Computed values

| Crystal | Space group | System | Theory | Remark | Energy relative to the FM-initialized state [meV per Cr atom] |
|---|---|---|---|---|---|
| CrRaS₂ | P4/nmm | spins antiparallel between neighbouring (100) planes | LDA | doubtful: it includes the strain energy of another functional's geometry | -3.39 |